{"formula": "Zr6O", "sg": "P-31m", "xc": "r2SCAN meta-GGA", "ħω_p,a [eV]": 2.4, "plasma frequency ωp along c [eV]": 3.7}
{"formula": "TiPt5Ga", "sg": "P4/mmm", "xc": "r2SCAN meta-GGA", "plasma energy ħω_p [eV]": 4.1, "root mean square electron velocity on the Fermi surface [×10⁶ m/s]": 0.53, "total density of states at EF (spin up + spin down) [per eV per atom]": 0.36, "λ": 0.20, "transport e-ph coupling strength (λtr)": 0.20, "λtr-weighted median phonon energy [meV]": 12}
{"formula": "YPtIn", "sg": "P-62m, no. 189", "xc": "PBEsol + spin-orbit coupling", "plasma energy ħω_p [eV]": 3.4, "root mean square electron velocity on the Fermi surface [×10⁶ m/s]": 0.34, "Allen–Dynes logarithmically averaged phonon energy [meV]": 12, "root-mean-square phonon energy ħω_2 weighted by electron–phonon coupling [meV]": 14, "product λ⟨ω²⟩ of electron-phonon coupling strength and mean-square phonon energy [meV²]": 100, "phonon energy ħω where cumulative λ(ω) reaches λ/2 [meV]": 13}
{"formula": "AsTe", "sg": "Fm-3m, no. 225", "xc": "PBEsol + spin-orbit coupling", "plasma energy ħω_p [eV]": 11.1, "root mean square electron velocity on the Fermi surface [×10⁶ m/s]": 1.54, "total density of states at EF (spin up + spin down) [per eV per atom]": 0.50, "λ": 0.92, "transport e-ph coupling strength (λtr)": 1.19, "λtr-weighted median phonon energy [meV]": 12}
{"formula": "Ti2Ge", "sg": "P-62m, no. 189", "xc": "r2SCAN meta-GGA", "plasma energy ħω_p [eV]": 2.7, "root mean square electron velocity on the Fermi surface [×10⁶ m/s]": 0.29, "total density of states at EF (spin up + spin down) [per eV per atom]": 0.52, "λ": 0.23, "transport e-ph coupling strength (λtr)": 0.23, "λtr-weighted median phonon energy [meV]": 27}